Formula & Symmetry & Functional & Remark & Total magnetic moment [μB/formula unit] \\
\hline
FeLa$_2$Te & R$\bar{3}$m & DFT (LDA) & another spin order may be lower & 1.32 \\